First-principles data

Hg₃Mg₃Se₄Te₂ in P3m1, #156 | r2SCAN0 | unit cell volume (12 atoms): 353.6 Å³
Al₁₂ScZr₃Hf₄ in P1, #1 | r2SCAN | unit cell volume (Z = 1): 365.9 Å³
PtTiSiGe in Pmc2₁, #26 | PET-OMAD-S (machine-learned potential) (remark: doubtful: it relaxed to a cell whose proportions differ from the given one's by over 8%) | unit cell volume: 123.5 Å³ | number of formula units Z: 2
C₄Br₄S₃ in P-1, #2 | r2SCAN+D3(BJ) | unit cell volume: 503.1 Å³ | number of formula units Z: 2
Cu₂PdLa in R3m, #160 | PBEsol | unit cell volume (hexagonal axes, 12 atoms): 224.7 Å³
C₁₆H₈Fe₃N₂O₈S₂ in P-1, #2 | r2SCAN+rVV10 | unit cell volume: 974.2 Å³ | number of atoms in the cell: 78
MoPt2-type Pt₂W | PET-OMAD-S (machine-learned potential) | unit cell volume: 89.73 Å³ | number of formula units Z: 2
Nb2W in I4/mmm | r2SCAN+rVV10 | unit cell volume: 102.7 Å³ | number of formula units Z: 2 | volume per atom: 17.11 Å³
marcasite RuP₂ | r2SCAN | unit cell volume: 87.78 Å³ | number of formula units Z: 2 | volume per atom: 14.63 Å³
Sn₂FeMnLa₂ in P-4m2, #115 | MACE-MPA-0 (machine-learned potential) | unit cell volume (Z = 1): 153.9 Å³
CuYTeS in Cm, #8 | HSE06 | unit cell volume: 390.1 Å³ | number of atoms in the cell: 16
B₂C₂O₇ in R32, #155 | r2SCAN | unit cell volume (hexagonal axes, 99 atoms): 978.1 Å³
NiPtRu₂Ge₄ in Pm, #6 | MACE-MPA-0 (machine-learned potential) | unit cell volume: 122.0 Å³ | number of formula units Z: 1
BiAu₂ in P6₃/mmc, #194 | r2SCAN | unit cell volume: 131.9 Å³ | number of formula units Z: 2
orthorhombic KSCN | r2SCAN | unit cell volume (Z = 4): 335.5 Å³ | volume per atom: 20.97 Å³
AlMg₅Sc₆ in Cmmm, #65 | r2SCAN | unit cell volume: 539.0 Å³ | number of atoms in the cell: 24 | volume per atom: 22.46 Å³